| Crystal | Theory | Volumetric change from elements to compound [%] | Formation enthalpy ΔH_f [eV/atom] | ΔE vs. competing phases [eV/atom] |
|---|---|---|---|---|
| Ni13In9 with 6 of 13 Ni atoms replaced by Pd | r²SCAN | -12.6 | -0.330 | 0.053 |
| AuSn2 with 2 of 16 Sn atoms replaced by Pb | r²SCAN | 2.20 | -0.150 | 0.010 |